We ran r2SCAN+rVV10 on Ca3MgTe4 [Cmmm] and found that its electron effective mass for density of states calculations is 0.73 mₑ, its effective DOS Nc (T = 300 K) is 1.6e+19 cm⁻³, its energy separation between the two lowest conduction bands is 0.00 eV, its effective hole mass is 0.65 mₑ, its hole DOS effective mass is 0.93 mₑ and its hole effective density of states (Nv) at 300 K is 2.3e+19 cm⁻³.

We ran r2SCAN meta-GGA on Rb2BaP4O12 [I-4] and found that its electron effective mass for density of states calculations is 0.53 mₑ, its effective DOS Nc (T = 300 K) is 9.5e+18 cm⁻³, its energy separation between the two lowest conduction bands is 1.34 eV, its effective hole mass is 33 mₑ, its hole DOS effective mass is 29 mₑ and its hole effective density of states (Nv) at 300 K is 4e+21 cm⁻³.

We ran r2SCAN+rVV10 on Cs4ZnBi2 [C2221] and found that its electron effective mass for density of states calculations is 0.21 mₑ, its effective DOS Nc (T = 300 K) is 2.4e+18 cm⁻³, its energy separation between the two lowest conduction bands is 0.65 eV, its effective hole mass is 0.69 mₑ, its hole DOS effective mass is 1.1 mₑ and its hole effective density of states (Nv) at 300 K is 2.7e+19 cm⁻³.

When TlBa2ReN4 [P2_1/m] is calculated with r2SCAN meta-GGA, the electron effective mass for density of states calculations is 0.89 mₑ, the effective DOS Nc (T = 300 K) is 2.1e+19 cm⁻³, the energy separation between the two lowest conduction bands is 0.59 eV, the effective hole mass is 2.0 mₑ, the hole DOS effective mass is 6.8 mₑ and the hole effective density of states (Nv) at 300 K is 4.4e+20 cm⁻³.